Calculated properties

V3As2Se3 [P-62m] by DFT (PBEsol) -> conventional cell volume (Z = 1) 136.6 Å³, volume per atom 17.08 Å³
L12 Pt3Sn by SCAN -> conventional cell volume 63.13 Å³, number of atoms in the cell 4
Fe4CoSb4 [I4/m] by SevenNet-l3i5 (machine-learned potential) -> conventional cell volume (18 atoms) 321.5 Å³, volume per atom 17.86 Å³
Ba2TiPbO6 [Fm-3m] by r2SCAN meta-GGA -> conventional cell volume (Z = 4) 565.3 Å³, volume per atom 14.13 Å³
Na2Au3In [Pmna] by r2SCAN meta-GGA -> conventional cell volume 254.6 Å³, number of atoms in the cell 12
Sr6WO6F6 [R-3] by r²SCAN+rVV10 -> conventional cell volume (hexagonal axes, Z = 3) 901.7 Å³, volume per atom 15.82 Å³
Cu6Sn [P312] by r2SCAN meta-GGA -> conventional cell volume (Z = 11) 1050 Å³, volume per atom 13.64 Å³
SrScS2 [R-3m] by r2SCAN meta-GGA -> conventional cell volume (hexagonal axes) 261.4 Å³, number of atoms in the cell 12
Li4PbCu3F12 [Im-3] by r2SCAN meta-GGA -> conventional cell volume 413.6 Å³, number of atoms in the cell 40
Lu2HgO4 [Fd-3m] by r2SCAN meta-GGA -> conventional cell volume 840.0 Å³, number of formula units Z 8, volume per atom 15.00 Å³
Rb4Pa3NpO12 [Im-3m] by r2SCAN meta-GGA -> conventional cell volume (40 atoms) 666.4 Å³
Th4Cr2Ni2Si6CSe2 [I4/mmm] by r2SCAN meta-GGA -> conventional cell volume 616.1 Å³, number of formula units Z 2, volume per atom 18.12 Å³
Ca2Y2Se5 [P-3m1] by r²SCAN+rVV10 -> conventional cell volume (9 atoms) 244.9 Å³
sulvanite Cu3NbTe4 [P-43m] by r²SCAN+rVV10 -> conventional cell volume 206.0 Å³, number of formula units Z 1, volume per atom 25.75 Å³
WMo2C3 [P-6m2] by PET-MAD-S 1.6 (machine-learned potential) -> conventional cell volume (Z = 1) 62.75 Å³
SrPtWO6 [P312] by r2SCAN meta-GGA -> conventional cell volume 127.2 Å³, number of formula units Z 1, volume per atom 14.13 Å³
Ta2Nb2C3 [R-3m] by DFT (PBEsol) -> conventional cell volume (hexagonal axes) 255.6 Å³, number of atoms in the cell 21
Ni2AgSn6 [C2/m] by PET-MAD-S 1.6 (machine-learned potential) -> conventional cell volume 388.3 Å³, number of atoms in the cell 18
BaSrIr4Ge4 [Cmmm] by r2SCAN meta-GGA -> conventional cell volume 402.6 Å³, number of formula units Z 2
Cd6Te3SSe2 [Cm] by PBE+D3(BJ) -> conventional cell volume (Z = 2) 750.9 Å³, volume per atom 31.29 Å³
Cu4Ge11Te13 [Cm] by r2SCAN meta-GGA -> conventional cell volume (Z = 2) 1459 Å³, volume per atom 26.06 Å³
MgSnO2 [P4mm] by rev-vdW-DF2 -> conventional cell volume 189.9 Å³, number of atoms in the cell 12
TaNiGe [Imm2] by r2SCAN meta-GGA -> conventional cell volume 168.7 Å³, number of formula units Z 4
MgCu2SnS4 [P-42m] by PET-OMat-S (machine-learned potential) -> conventional cell volume 168.2 Å³, number of formula units Z 1
CaFe2O3 [Immm] by MACE-MPA-0 (machine-learned potential) -> conventional cell volume 143.0 Å³, number of formula units Z 2
NaLi2ErO3 [P21/c] by r2SCAN meta-GGA -> conventional cell volume (28 atoms) 303.8 Å³
C12A7 (Ca12Al14O33) [I-4] by r2SCAN meta-GGA -> conventional cell volume (118 atoms) 1715 Å³
Mn4CoAl5 [P4/mmm] by DFT (PBEsol) -> conventional cell volume (Z = 1) 124.3 Å³
Sc2BiSe [R-3m] by DFT (PBEsol) -> conventional cell volume (hexagonal axes) 272.2 Å³, number of formula units Z 3
KRhSe2 [R3m] by PET-OMAD-S (machine-learned potential) -> conventional cell volume (hexagonal axes) 268.1 Å³, number of atoms in the cell 12, volume per atom 22.34 Å³
TiGeTe [P4/nmm] by MS-PBEl -> conventional cell volume (Z = 2) 115.6 Å³
V2RuN [P63/mmc] by r2SCAN meta-GGA -> conventional cell volume 88.96 Å³, number of atoms in the cell 8